r²SCAN gives Tm2Au (Pnma) an interband ε2 (3 eV) of 8.9 and an interband ε2 (5 eV) of 5.8. r²SCAN gives CaCo2P2 (P-3m1) a volume of 15.6 Å³ per atom. HSE predicts that TaMoO4 (P-42_1m) has a theoretical band gap of 2.07 eV. r²SCAN predicts that MnNiGe (P-62m) has an interband ε2 (0.5 eV) of 40, an interband ε2 (0.75 eV) of 29, an interband ε2 (1 eV) of 36, an interband ε2 (1.25 eV) of 27, an interband ε2 (1.5 eV) of 22 and an interband ε2 (2 eV) of 18.